crystal; space group; method; remark; result
Ba6ZrO8; Fm-3m; SevenNet-0 (machine-learned potential); -; unit-cell volume (Z = 4) 1286 Å³
ordered NiSi0.25Ge0.75; Pm, no. 6; r2SCAN meta-GGA; -; cell volume (8 atoms) 103.5 Å³
B2Al2NP3; C2, no. 5; vdW-DF3-opt2; -; unit cell volume (Z = 2) 214.0 Å³
La2BiTiO6; R3, no. 146; DFT (PBE); doubtful; unit-cell volume (hexagonal axes, Z = 3) 500.8 Å³
GeSi5; I-4m2, no. 119; r2SCAN meta-GGA; -; "conventional cell volume 245.9 Å³; number of atoms in the cell 12"
MnCsSb; P4/nmm, no. 129; PET-OMat-S (machine-learned potential); -; cell volume (Z = 2) 214.2 Å³
Pt2TiCaGe; I-4m2, no. 119; optB88-vdW; -; "volume of the conventional unit cell (10 atoms) 194.7 Å³; volume per atom 19.47 Å³"
Ti2BiO5; C2/m, no. 12; r2SCAN+U+rVV10; -; cell volume (32 atoms) 424.0 Å³
AuCs2As; Cmcm, no. 63; r2SCAN+rVV10; -; "unit cell volume (Z = 4) 565.9 Å³; volume per atom 35.37 Å³"
Co2Fe2Mn; C2/m, no. 12; PET-OMat-S (machine-learned potential); -; "volume of the conventional unit cell (10 atoms) 115.5 Å³; volume per atom 11.55 Å³"
Ge3Te2Se; P-3m1, no. 164; r2SCAN+rVV10; -; "unit cell volume 147.5 Å³; number of formula units Z 1; volume per atom 24.59 Å³"
Cu2AlFeS4; I-4; DFT (PBEsol); -; cell volume V (16 atoms) 285.0 Å³
NbBaNO2; P4mm, no. 99; MACE-MPA-0 (machine-learned potential); -; conventional cell volume (5 atoms) 74.46 Å³
V2MnSe2S2; C2/m, no. 12; r2SCAN meta-GGA; -; cell volume (Z = 2) 259.6 Å³
cubic lanthanum aluminium oxide; -; DFT (PBE); -; "volume of the unit cell (Z = 1) 55.41 Å³; volume per atom 11.08 Å³"
CaMgLa2O5; Immm; r2SCAN meta-GGA; -; unit cell volume (Z = 2) 265.1 Å³
SnK2P2; Ibam, no. 72; r2SCAN+rVV10; -; "unit cell volume 616.6 Å³; number of formula units Z 4"
MoSc2; P4/nmm, no. 129; r2SCAN+rVV10; -; "unit cell volume 126.9 Å³; number of formula units Z 2"
TiPtSe2Te2; P-3m1; rev-vdW-DF2; -; "cell volume 143.9 Å³; number of atoms in the cell 6; volume per atom 23.99 Å³"
GaInRb2S4; P2/m, no. 10; DFT (PBEsol); -; "volume of the conventional unit cell 187.4 Å³; number of formula units Z 1; volume per atom 23.42 Å³"
Na2CaIrCl8; P2/m; r2SCAN+rVV10; -; "unit cell volume (Z = 1) 296.3 Å³; volume per atom 24.69 Å³"
NbGa3; I4/mmm; DFT-LDA; -; "volume of the conventional unit cell 121.3 Å³; number of formula units Z 2; volume per atom 15.16 Å³"
Mg3Br5F; P31m, no. 157; r2SCAN meta-GGA; -; cell volume (9 atoms) 238.1 Å³
Zn2CdSSe2; P3m1, no. 156; r2SCAN meta-GGA; -; "unit cell volume 141.5 Å³; number of formula units Z 1; volume per atom 23.58 Å³"
CuPdCs2Cl6; I4/mmm, no. 139; SevenNet-l3i5 (machine-learned potential); -; unit-cell volume (20 atoms) 572.1 Å³
B3As2Sb; I-4m2; SCAN; -; volume of the conventional unit cell (Z = 2) 181.0 Å³
MoSn2VO8; Imm2, no. 44; PET-OMat-S (machine-learned potential); -; "cell volume V 284.6 Å³; number of formula units Z 2"
ZnMgO2; P-4m2, no. 115; DFT (PBE); -; "cell volume 48.99 Å³; number of formula units Z 1; volume per atom 12.25 Å³"
ScB5N6; P-6m2, no. 187; PBE+D3(BJ); -; volume of the conventional unit cell (Z = 1) 121.7 Å³
HgCu2GeSTe3; Cm, no. 8; DFT (PBEsol); -; volume of the conventional unit cell (Z = 2) 410.9 Å³
trizirconium tetranitride; I-43d, no. 220; MACE-MPA-0 (machine-learned potential); -; conventional cell volume (Z = 4) 457.8 Å³
Ruddlesden-Popper Fe2Sr3O6; -; r2SCAN+U; -; unit cell volume (22 atoms) 304.3 Å³